YZr3Co8 (space group #160) by r²SCAN -> Y 4d partial density of states at the Fermi level per eV per Y atom 0.31, Zr 4d partial density of states at the Fermi level per eV per Zr atom 0.51, Co 3d partial density of states at the Fermi level per eV per Co atom 0.46